With PBE, we obtain for TlScTe2 in R-3m a formation energy of -0.93 eV/atom. With LAK, we obtain for AlWCN in P3m1 (remark: doubtful: it includes the strain energy of another functional's geometry) a formation energy of -0.30 eV/atom.